Computed values

r2SCAN predicts that tetragonal Ti2FeNiIr2Ga2 (P-4m2, tetragonal) has an elastic constant C11 of 328 GPa, an elastic constant C12 of 91.3 GPa, an elastic constant C13 of 174 GPa, an elastic constant C33 of 259 GPa, an elastic constant C44 of 112 GPa and an elastic constant C66 of 11.3 GPa.
PBEsol gives monoclinic Ca2LaInCu2Se6 (Pm, monoclinic) a calculated lowest direct band-gap energy E_dir of 0.320 eV.
PBEsol predicts that tetragonal PdPt5Cu2 (I4/mmm, tetragonal) (remark: doubtful) has a DOS within ~0.4 eV of EF of 0.876 states/eV per atom.
r2SCAN predicts that trigonal Ag3O (P-31m, trigonal) has a wavelength of the reflectance dip of 580 nm and a reflectance at the dip of 38 %.
r2SCAN+rVV10 gives the (100) orthorhombic Cs2TlBr5 surface (Pnma, orthorhombic) (Cs-terminated, with 3 Br beneath) a calculated forbidden gap width at the crystal surface of 1.18 eV.
r2SCAN predicts that Au(001) contact on InP(001) with In replaced by Be at the interface (sheet concentration of 1.43×10¹⁴ atoms/cm²) (remark: the reference site may not be converged; an idealized interface; this method failed its lab check on Si and Ge) has an E(solute at interface) − E(solute in bulk InP) of -0.58 eV.
r2SCAN predicts that rhombohedral Ca5Sm2Rh (R-3m, rhombohedral) (spin-restricted) has a ρ of 3.24 g cm⁻³ and a density of states at the Fermi level of 1.059 per eV per atom.
r2SCAN gives tetragonal Y2MgPt3Ge4 (P-4m2, tetragonal) a n(Y 4d) per atom summed over filled states of 2.1, a centroid of the occupied Y 4d PDOS (EF = 0) of -2.59 eV, a n(Pt 5d) per atom summed over filled states of 9.0, a centroid of the occupied Pt 5d PDOS (EF = 0) of -3.94 eV, a n(Ge 4s) per atom summed over filled states of 1.4 and a centroid of the occupied Ge 4s PDOS (EF = 0) of -9.14 eV.
r2SCAN predicts that triclinic CdAuO2 (P-1, triclinic) has a mean Bader atomic volume of cadmium of 14.9 Å^3, a mean Bader atomic volume of gold of 19.7 Å^3 and a mean Bader atomic volume of oxygen of 11.6 Å^3.
CHGNet 0.3.0 (machine-learned potential) gives tetragonal Ti6C2O (P42/mnm, tetragonal) (remark: without LO-TO splitting) a highest phonon wavenumber at q = 0 (without LO–TO splitting) of 518 cm⁻¹.
r2SCAN+rVV10 gives monoclinic C7H6AgClO3 (C2/c, monoclinic) a ΔHf of -0.37 eV per atom.
HSE06 gives monoclinic Sr2RhAs (P21/m, monoclinic) a calculated electronic band gap of 0.18 eV.
r2SCAN+rVV10 gives P31c Si3N4(10-10) on Fm-3m Ir(100), which rearranged (remark: an idealized interface; this method failed its lab check) an inverse areal capacitance of the interface with ions held fixed of -2.0 m²/F and an extra SiO₂-equivalent thickness with electronic screening only of -0.7 Å.
LDA (VWN) gives orthorhombic Ba4SeTe3 (Cmmm, orthorhombic) (+1.6% biaxial (001) strain at constant perpendicular cell length) a calculated lowest direct band-gap energy E_dir of 1.559 eV.
the study of doping limits (r2SCAN, against HSE06's band edges) gives rhombohedral CdIn4P4S (R3m, rhombohedral) an upper limit of the Fermi level under n-type doping, measured down from the CBM of -0.205 eV and a p-type doping limit above the VBM of 0.38 eV.
r2SCAN predicts that orthorhombic Pd6Cu2Ag (Fmmm, orthorhombic) has a real relative permittivity (n² − k²) at 633 nm of -12 and an imaginary part of the dielectric function at 633 nm of 17.
r2SCAN gives orthorhombic SrPt5Ge2 (Immm, orthorhombic) an elastic constant C44 of 47.4 GPa, an elastic constant C55 of 88.1 GPa and an elastic constant C66 of 57.2 GPa.
r2SCAN predicts that orthorhombic Zr2Cu2Ga3 (Cmcm, orthorhombic) has a ΔHf of -0.51 eV per atom.
r2SCAN+rVV10 gives trigonal SrMg2BiSb (P3m1, trigonal) a Pugh's ratio B/G of 1.45, a vl of 3.93 km/s, a sound velocity vT (shear mode) of 2.35 km/s, an average acoustic velocity of 2.60 km/s, a Debye temperature θD of 247 K and a theoretical minimum κL of 0.49 W/m-K.
r2SCAN predicts that tetragonal MgNiPtGa (I-4m2, tetragonal) has a magnesium electric field gradient (Vzz) of -0.69 ×10²¹ V/m², a (Vxx − Vyy)/Vzz at the Mg site of 0.00, an absolute value of the nuclear quadrupole coupling constant of magnesium of 3.34 MHz, a highest NQR transition frequency for Mg of 1.00 MHz, a nickel electric field gradient (Vzz) of 0.40 ×10²¹ V/m² and a (Vxx − Vyy)/Vzz at the Ni site of 0.00.
r2SCAN+U gives quadruple perovskite CaCu3Mn4O12 (Im-3) (at 300 K) a κ_lat without phonon-isotope scattering of 17 W/m-K, a constant-volume heat capacity of 3.33 MJ/(m³ K), a heat-capacity-weighted mean anharmonic linewidth relative to frequency (%) of 1.0 and a cubic anharmonicity of the forces at classical thermal amplitudes as a percentage of the harmonic term of 14.
DD-RSH-CAM gives N on O's site in PrOBr (P4/nmm) (remark: 4f levels left out) a trap level Et − Ev (2+/0) of 1.96 eV, a trap depth Ec − Et (2+/0) of 4.46 eV, a trap level Et − Ev (0/−) of 2.17 eV and a trap depth Ec − Et (0/−) of 4.25 eV.
r2SCAN+U gives orthorhombic SrNi2Ti2O7 (Fmm2, orthorhombic) a band gap pressure coefficient of -35.8 meV/GPa, a calculated hydrostatic deformation potential of the gap (dE_g/dlnV) of 5.10 eV, a normalized volume derivative of the magnetic moment, (V/M)(dM/dV) of 0.08 and a B of 142 GPa.
r2SCAN gives ScCuSn2 (Cmcm) a mean atoms-in-molecules (AIM) charge on Sc of 1.49 e, a mean atoms-in-molecules (AIM) charge on Cu of -0.48 e and a mean atoms-in-molecules (AIM) charge on Sn of -0.51 e.